{"formula": "orthorhombic In2ZrSc5", "sg": "Pbam", "xc": "DFT-r2SCAN", "spin-wave bandwidth [meV]": 699}
{"formula": "Ni21B6Sb2", "sg": "Fm-3m", "xc": "DFT-r2SCAN", "spin-wave bandwidth [meV]": 48}